{"formula": "InGaAl2Sb4", "sg": "I-4, tetragonal", "xc": "PET-OMat-S (machine-learned potential)", "Voigt–Reuss–Hill shear modulus [GPa]": 25.13, "Young's modulus (Voigt–Reuss–Hill average) [GPa]": 63.68, "C11 [GPa]": 68.45, "C12 [GPa]": 33.99, "C13 [GPa]": 34.24, "C33 [GPa]": 68.15}
{"formula": "Fe7Pt", "sg": "Im-3m, cubic", "xc": "r2SCAN", "mean on-site interatomic force constant (IFC) for Fe [N/m]": 167, "mean on-site interatomic force constant (IFC) for Pt [N/m]": 262}
{"formula": "Pb2(SeO4)F2", "sg": "C2/c, monoclinic", "xc": "r2SCAN", "calculated smallest same-k valence-to-conduction gap with SOC [eV]": 3.70}
{"formula": "YAG (Y3Al5O12)", "sg": "Ia-3d", "xc": "PBEsol", "calculated bandgap [eV]": 4.5, "observed": "band gap 6.5 eV"}
{"formula": "Ti3Nb", "sg": "Amm2, orthorhombic", "xc": "PBEsol", "ΔE_f [eV per atom]": 0.0}
{"formula": "Fr2K(CO3)2", "sg": "C2/m, monoclinic", "xc": "r2SCAN", "Curie temp. [K]": 14}
{"formula": "A-lanthanum oxide", "case": "F interstitial (F(i))", "xc": "HSE06", "remark": "further charges may be stable", "ε(2+/+) − E_v [eV]": 0.63, "E_c − ε(2+/+) [eV]": 4.65, "ε(+/-) − E_v [eV]": 1.50, "E_c − ε(+/-) [eV]": 3.78}
{"formula": "YbPd2Si2", "sg": "I4/mmm, tetragonal", "xc": "r2SCAN", "σ_abs/V for a small spherical nanoparticle in water at λ = 400–700 nm [μm²/μm³]": 30, "σ_abs/V for a small spherical nanoparticle in water at λ = 700–1350 nm [μm²/μm³]": 5.2}
{"formula": "monazite-type lanthanum arsenate", "xc": "r2SCAN", "second-order elastic constant C46 [GPa]": -10.0}
{"formula": "Na2MgMnO4", "sg": "P2/m, monoclinic", "xc": "r2SCAN+U", "energy separation to the next valence band of the same spin [eV]": 0.16}
{"formula": "Ba2ScIrO6", "sg": "Fm-3m, cubic", "xc": "r2SCAN", "shear elastic modulus [GPa]": 92.7, "Young's modulus of elasticity [GPa]": 234, "negative ratio of transverse to axial strain": 0.26, "ρ_calc [g/cm³]": 7.47, "K [GPa]": 164, "universal anisotropy index A^U": 0.02}
{"formula": "Mg2ZrPt5", "sg": "I4/mmm, tetragonal", "xc": "r2SCAN", "cell volume per atom [A^3/atom]": 16}
{"formula": "Na3Ni3AsO8", "sg": "P-1", "xc": "r2SCAN+U", "E_hull [meV/atom]": 54, "ρ_calc [g/cm³]": 4.64}
{"formula": "URhIn", "sg": "P-62m", "case": "+0.5% biaxial strain in the (0001) plane", "xc": "PBEsol", "lattice strain Δd/d_0 of the (0001) planes [%]": -0.697}
{"formula": "beta-silver gallium oxide", "xc": "r2SCAN", "band center of the strongest IR absorption [cm⁻¹]": 679, "integrated intensity of the strongest infrared absorption band [km/mol]": 267, "total intensity of the IR-active modes [km/mol]": 2080, "ω_LO,max [cm⁻¹]": 762}
{"formula": "CsAuBr6", "sg": "R-3, rhombohedral", "xc": "PET-MAD-S 1.6 (machine-learned potential)", "remark": "without LO-TO splitting", "highest optical phonon frequency at Γ [cm⁻¹]": 222}
{"formula": "TiP-type zirconium monoarsenide", "sg": "P6_3/mmc, hexagonal", "xc": "r2SCAN", "reflectance dip wavelength [nm]": 440, "reflectivity at the dip wavelength [%]": 38}
{"formula": "Ba2MgAgAl4", "sg": "C2/m, monoclinic", "case": "+1.6% strain along the [010] axis, no transverse cell relaxation", "xc": "TM", "calculated bandgap [eV]": 0.0}
{"formula": "neodymium sulfate", "sg": "C2/c, monoclinic", "xc": "r2SCAN", "number of electrons in occupied 5d states per Nd atom": 1.1, "barycentre of the filled part of the Nd 5d band referenced to the valence band edge E_v [eV]": -4.11, "number of electrons in occupied 3p states per S atom": 1.2, "barycentre of the filled part of the S 3p band referenced to the valence band edge E_v [eV]": -6.13, "number of electrons in occupied 2p states per O atom": 4.8, "barycentre of the filled part of the O 2p band referenced to the valence band edge E_v [eV]": -2.78}
{"formula": "La2Zn4AlGe3", "sg": "P-4m2, tetragonal", "xc": "r2SCAN", "remark": "metallic, and in good metals electrons carry most of the heat", "B/G ratio": 1.99, "longitudinal sound velocity [km/s]": 4.47, "speed of sound (transverse waves) [km/s]": 2.45, "mean acoustic wave velocity [km/s]": 2.73, "Debye temperature [K]": 301, "minimum lattice contribution to the thermal conductivity [W/m-K]": 0.72}
{"formula": "Ba4ZnCdAs4", "sg": "Cm", "xc": "PBEsol", "lowest q = 0 optical phonon frequency ν_opt (minus sign if imaginary) [cm⁻¹]": 52.21}
{"formula": "type-II clathrate germanium", "case": "electron carriers", "xc": "r2SCAN + SOC", "remark": "The undoped crystal's own electrons and holes change the coefficient by 10 μV/K or more up to 10¹⁸ per cm³ at 900 K, and the second set's often at heavier doping and lower temperature too. Those values hang on the gap, and on giving electrons and holes the same relaxation time. r2SCAN usually makes a gap too narrow. In the DFT code and without spin-orbit coupling, HSE06 gives these bands a gap of 1.43 eV", "highest power factor normalised by the relaxation time at 300 K [×10¹⁰ W/(m K² s)]": 7.1, "highest power factor normalised by the relaxation time at 600 K [×10¹⁰ W/(m K² s)]": 19, "highest power factor normalised by the relaxation time at 900 K [×10¹⁰ W/(m K² s)]": 33}
{"formula": "NdHo3S6", "sg": "P2_1/m, monoclinic", "case": "T = 600 K", "xc": "r2SCAN", "third-order force as a percentage of the second-order force for classical thermal displacements": 24, "percent of heat-carrying phonon scattering due to four-phonon processes": 8, "100 × κ_C/(κ_P + κ_C)": 15}
{"formula": "Ir(111) on In2O3(01−12) (corundum type)", "xc": "r2SCAN+rVV10", "remark": "this method failed a lab check: a work of adhesion's change between two substrates", "interfacial work of separation [J/m2]": 2.09, "min(W_sep, 2γ_metal) [J/m2]": 2.09, "θ_c [degrees]": 106}